We ran r2SCAN+U on RbFeCl3 (C2/c) and found that its net magnetic moment per f.u. is 0.00 μ_B.
When L12 FePd3 (Pm-3m) is calculated with r²SCAN, the net magnetic moment per f.u. is 4.46 μ_B.
When Li5Al3Si2P2 (P-4m2) is calculated with HSE, the net magnetic moment per f.u. is 0.00 μ_B.
When Ti5Cl4 (P3m1) is calculated with r2SCAN+D4, the net magnetic moment per f.u. is 0.33 μ_B.